DFT results

## PbVBr4 [C2/m]
HSE06 results
sizes of the largest moments within atomic spheres (V): 2.62 μB

## monoclinic Na5TeO6 [C2/m, no. 12]
HSE06 results
sizes of the largest moments within atomic spheres (O): 0.28 μB

## Rb4CoO4 [P-1]
HSE06 results
sizes of the largest moments within atomic spheres (Co): 3.07 μB
sizes of the largest moments within atomic spheres (O): 0.38 μB

## rhombohedral Na2Mn3Br8 [R-3m, no. 166]
HSE06 results
sizes of the largest moments within atomic spheres (Mn): 4.57 μB

## cubic GdNi7O12 [Im-3, no. 204]
HSE06 results
sizes of the largest moments within atomic spheres (Gd): 6.95 μB
sizes of the largest moments within atomic spheres (Ni): 1.12 μB

## monoclinic lithium titanium pyrophosphate [P21, no. 4]
HSE06 results
sizes of the largest moments within atomic spheres (Ti): 0.71 μB

## orthorhombic AgP3O9 [C2221, no. 20]
HSE06 results
sizes of the largest moments within atomic spheres (Ag): 0.86 μB
sizes of the largest moments within atomic spheres (O): 0.14 μB

## monoclinic Fe2InCl8 [Cm, no. 8]
HSE06 results
sizes of the largest moments within atomic spheres (Fe): 3.89 μB
sizes of the largest moments within atomic spheres (Cl): 0.22 μB